MgZnSnO$_4$ [Imma], temperature: 600 K by r²SCAN => lattice component of thermal conductivity (κ$_l$) 8.9 W/mK, lattice contribution to thermal conductivity in the isotopically pure limit 9.1 W/mK, polycrystalline lattice thermal conductivity (100 nm grain size) 5.5 W/mK, lattice component of thermal diffusivity 2.7 mm²/s, isochoric heat capacity per unit volume 3.35 MJ/(m³ K), anharmonic linewidth/frequency (heat-capacity-weighted, %) 2.8
CrSnRuO$_6$ [P4$_2$nm], temperature: 600 K by r²SCAN+U => lattice component of thermal conductivity (κ$_l$) 10 W/mK, lattice contribution to thermal conductivity in the isotopically pure limit 10 W/mK, polycrystalline lattice thermal conductivity (100 nm grain size) 6.6 W/mK, lattice component of thermal diffusivity 2.9 mm²/s, isochoric heat capacity per unit volume 3.48 MJ/(m³ K), anharmonic linewidth/frequency (heat-capacity-weighted, %) 2.1
MnVO(PO$_4$) [P$\bar{1}$], temperature: 300 K by r²SCAN+U => phonon thermal conductivity along the a axis 8.1 W/mK, lattice thermal conductivity along the b axis 6.8 W/mK, lattice part of the thermal conductivity along c 5.8 W/mK
WAl4 [Cm], at 600 K by r²SCAN (remark: metallic, and in good metals electrons carry most of the heat; the lattice part leaves out scattering by electrons, so may be too high) => lattice component of thermal conductivity (κ$_l$) 2.4 W/mK, lattice contribution to thermal conductivity in the isotopically pure limit 2.4 W/mK, polycrystalline lattice thermal conductivity (100 nm grain size) 2.0 W/mK, lattice component of thermal diffusivity 0.96 mm²/s, isochoric heat capacity per unit volume 2.53 MJ/(m³ K), anharmonic linewidth/frequency (heat-capacity-weighted, %) 3.3
Y$_3$AlVS$_7$ [P6$_3$], temperature: 600 K by r²SCAN => phonon thermal conductivity along the a axis 0.97 W/mK, lattice thermal conductivity along the b axis 0.97 W/mK, lattice part of the thermal conductivity along c 1.6 W/mK
TiMnCoGe [F-43m], at 600 K by r²SCAN => lattice component of thermal conductivity (κ$_l$) 16 W/mK, lattice contribution to thermal conductivity in the isotopically pure limit 17 W/mK, polycrystalline lattice thermal conductivity (100 nm grain size) 13 W/mK, lattice component of thermal diffusivity 4.7 mm²/s, isochoric heat capacity per unit volume 3.35 MJ/(m³ K), anharmonic linewidth/frequency (heat-capacity-weighted, %) 0.52
Na$_2$GeTeO$_6$ [P$\bar{3}$1c], temperature: 600 K by r²SCAN => lattice component of thermal conductivity (κ$_l$) 3.9 W/mK, lattice contribution to thermal conductivity in the isotopically pure limit 3.9 W/mK, polycrystalline lattice thermal conductivity (100 nm grain size) 3.2 W/mK, lattice component of thermal diffusivity 1.2 mm²/s, isochoric heat capacity per unit volume 3.18 MJ/(m³ K), anharmonic linewidth/frequency (heat-capacity-weighted, %) 3.2
Bi4VTe7 [P-3m1], at 300 K by r²SCAN+rVV10 => phonon thermal conductivity along the a axis 2.0 W/mK, lattice thermal conductivity along the b axis 2.0 W/mK, lattice part of the thermal conductivity along c 0.49 W/mK
Na$_2$SiO$_3$ [Cmc2$_1$], temperature: 300 K by r²SCAN => phonon thermal conductivity along the a axis 4.6 W/mK, lattice thermal conductivity along the b axis 4.8 W/mK, lattice part of the thermal conductivity along c 7.5 W/mK
SiSe2 [P21/c], at 300 K by r²SCAN+rVV10 => lattice component of thermal conductivity (κ$_l$) 2.5 W/mK, lattice contribution to thermal conductivity in the isotopically pure limit 2.6 W/mK, polycrystalline lattice thermal conductivity (100 nm grain size) 1.9 W/mK, lattice component of thermal diffusivity 1.8 mm²/s, isochoric heat capacity per unit volume 1.38 MJ/(m³ K), anharmonic linewidth/frequency (heat-capacity-weighted, %) 1.0
Cu$_2$CdGeSe$_2$S$_2$ [Fmm2], temperature: 300 K by r²SCAN => lattice component of thermal conductivity (κ$_l$) 3.9 W/mK, lattice contribution to thermal conductivity in the isotopically pure limit 3.9 W/mK, polycrystalline lattice thermal conductivity (100 nm grain size) 1.8 W/mK, lattice component of thermal diffusivity 2.1 mm²/s, isochoric heat capacity per unit volume 1.81 MJ/(m³ K), anharmonic linewidth/frequency (heat-capacity-weighted, %) 3.0
ZrO$_2$ [Pnma], temperature: 300 K by r²SCAN => phonon thermal conductivity along the a axis 12 W/mK, lattice thermal conductivity along the b axis 18 W/mK, lattice part of the thermal conductivity along c 16 W/mK [expt.: ZrO2 (phase not stated): thermal conductivity = 0.0209 W/(cm K), or 2.09 W/(m K), thermal conductivity = 2 W/(m K) (typical value)]
BaAl$_2$Se$_4$ [Cccm], temperature: 300 K by r²SCAN+rVV10 => phonon thermal conductivity along the a axis 4.3 W/mK, lattice thermal conductivity along the b axis 2.0 W/mK, lattice part of the thermal conductivity along c 1.6 W/mK
CrTiVSe$_4$ [Cm], temperature: 300 K by r²SCAN => lattice component of thermal conductivity (κ$_l$) 6.0 W/mK, lattice contribution to thermal conductivity in the isotopically pure limit 6.2 W/mK, polycrystalline lattice thermal conductivity (100 nm grain size) 4.1 W/mK, lattice component of thermal diffusivity 3.1 mm²/s, isochoric heat capacity per unit volume 1.95 MJ/(m³ K), anharmonic linewidth/frequency (heat-capacity-weighted, %) 0.90
ordered In$_{0.75}$Al$_{0.25}$Sb [I$\bar{4}$2m], temperature: 300 K by r²SCAN+rVV10 => phonon thermal conductivity along the a axis 12 W/mK, lattice thermal conductivity along the b axis 12 W/mK, lattice part of the thermal conductivity along c 10 W/mK
BaPr$_2$In$_2$O$_7$ [P4$_2$/mnm], temperature: 300 K by r²SCAN => phonon thermal conductivity along the a axis 3.0 W/mK, lattice thermal conductivity along the b axis 3.0 W/mK, lattice part of the thermal conductivity along c 2.6 W/mK
CoAlO$_3$ [R$\bar{3}$], temperature: 300 K by r²SCAN+U => lattice component of thermal conductivity (κ$_l$) 43 W/mK, lattice contribution to thermal conductivity in the isotopically pure limit 44 W/mK, polycrystalline lattice thermal conductivity (100 nm grain size) 22 W/mK, lattice component of thermal diffusivity 14 mm²/s, isochoric heat capacity per unit volume 3.13 MJ/(m³ K), anharmonic linewidth/frequency (heat-capacity-weighted, %) 0.47
CaO$_2$ [C2/c], temperature: 300 K by r²SCAN => lattice component of thermal conductivity (κ$_l$) 11 W/mK, lattice contribution to thermal conductivity in the isotopically pure limit 11 W/mK, polycrystalline lattice thermal conductivity (100 nm grain size) 8.6 W/mK, lattice component of thermal diffusivity 4.3 mm²/s, isochoric heat capacity per unit volume 2.62 MJ/(m³ K), anharmonic linewidth/frequency (heat-capacity-weighted, %) 1.3
Sn$_3$(P$_2$O$_7$)$_2$ [P2$_1$/c], temperature: 600 K by r²SCAN => phonon thermal conductivity along the a axis 0.93 W/mK, lattice thermal conductivity along the b axis 0.85 W/mK, lattice part of the thermal conductivity along c 0.95 W/mK
In$_6$ReO$_{12}$ [R$\bar{3}$], temperature: 300 K by r²SCAN => phonon thermal conductivity along the a axis 1.8 W/mK, lattice thermal conductivity along the b axis 1.8 W/mK, lattice part of the thermal conductivity along c 2.6 W/mK
51R-SiC [R3m], at 600 K by r²SCAN => lattice component of thermal conductivity (κ$_l$) 140 W/mK, lattice contribution to thermal conductivity in the isotopically pure limit 150 W/mK, polycrystalline lattice thermal conductivity (100 nm grain size) 61 W/mK, lattice component of thermal diffusivity 44 mm²/s, isochoric heat capacity per unit volume 3.33 MJ/(m³ K), anharmonic linewidth/frequency (heat-capacity-weighted, %) 0.37
Ba$_2$NiN$_2$ [I4/mmm], temperature: 300 K by r²SCAN => phonon thermal conductivity along the a axis 3.7 W/mK, lattice thermal conductivity along the b axis 3.7 W/mK, lattice part of the thermal conductivity along c 3.7 W/mK
Ge$_2$V$_2$O$_7$ [C2/c], temperature: 600 K by r²SCAN+U => phonon thermal conductivity along the a axis 2.6 W/mK, lattice thermal conductivity along the b axis 3.0 W/mK, lattice part of the thermal conductivity along c 3.0 W/mK
Cu(AsF$_6$)$_2$ [P$\bar{1}$], temperature: 300 K by r²SCAN+rVV10 => lattice thermal conductivity along the b axis 2.5 W/mK
manganotapiolite (MnTa$_2$O$_6$), temperature: 600 K by r²SCAN+U => lattice component of thermal conductivity (κ$_l$) 3.4 W/mK, lattice contribution to thermal conductivity in the isotopically pure limit 3.4 W/mK, polycrystalline lattice thermal conductivity (100 nm grain size) 2.9 W/mK, lattice component of thermal diffusivity 1.1 mm²/s, isochoric heat capacity per unit volume 3.24 MJ/(m³ K), anharmonic linewidth/frequency (heat-capacity-weighted, %) 7.2
Ba$_2$(CN$_2$)Cl$_2$ [C2/m], temperature: 300 K by r²SCAN+rVV10 => lattice part of the thermal conductivity along c 3.0 W/mK
BaSn$_3$O$_4$ [P$\bar{6}$2c], temperature: 300 K by r²SCAN => lattice component of thermal conductivity (κ$_l$) 3.6 W/mK, lattice contribution to thermal conductivity in the isotopically pure limit 3.6 W/mK, polycrystalline lattice thermal conductivity (100 nm grain size) 2.3 W/mK, lattice component of thermal diffusivity 2.0 mm²/s, isochoric heat capacity per unit volume 1.82 MJ/(m³ K), anharmonic linewidth/frequency (heat-capacity-weighted, %) 2.7
Ba$_6$PtS$_5$ [C2/m], temperature: 300 K by r²SCAN+rVV10 => lattice component of thermal conductivity (κ$_l$) 3.4 W/mK, lattice contribution to thermal conductivity in the isotopically pure limit 3.5 W/mK, polycrystalline lattice thermal conductivity (100 nm grain size) 1.9 W/mK, lattice component of thermal diffusivity 2.8 mm²/s, isochoric heat capacity per unit volume 1.23 MJ/(m³ K), anharmonic linewidth/frequency (heat-capacity-weighted, %) 1.9
AgGa(SeO$_4$)$_2$ [C2/m], temperature: 300 K by r²SCAN => lattice component of thermal conductivity (κ$_l$) 1.2 W/mK, lattice contribution to thermal conductivity in the isotopically pure limit 1.2 W/mK, polycrystalline lattice thermal conductivity (100 nm grain size) 1.2 W/mK, lattice component of thermal diffusivity 0.54 mm²/s, isochoric heat capacity per unit volume 2.31 MJ/(m³ K)
SrBi3CuS6 [Pmc21], at 300 K by r²SCAN => phonon thermal conductivity along the a axis 1.3 W/mK, lattice thermal conductivity along the b axis 0.75 W/mK, lattice part of the thermal conductivity along c 0.57 W/mK
Dy$_3$GaO$_6$ [Cmc2$_1$], temperature: 600 K by r²SCAN => phonon thermal conductivity along the a axis 2.9 W/mK, lattice thermal conductivity along the b axis 2.5 W/mK, lattice part of the thermal conductivity along c 3.6 W/mK
SrMn$_3$(P$_2$O$_7$)$_2$ [P2$_1$/c], temperature: 600 K by r²SCAN+U => lattice component of thermal conductivity (κ$_l$) 1.5 W/mK, lattice contribution to thermal conductivity in the isotopically pure limit 1.5 W/mK, polycrystalline lattice thermal conductivity (100 nm grain size) 1.4 W/mK, lattice component of thermal diffusivity 0.52 mm²/s, isochoric heat capacity per unit volume 2.93 MJ/(m³ K), anharmonic linewidth/frequency (heat-capacity-weighted, %) 4.8